compound, symmetry, theory, shortest H–O bond length [Å], shortest H–C bond length [Å], shortest C–O bond length [Å], shortest Li–O bond length [Å]
C₄H₄Li₂O₆, Cc, r²SCAN+rVV10, 1.00, 1.10, 1.26, 1.90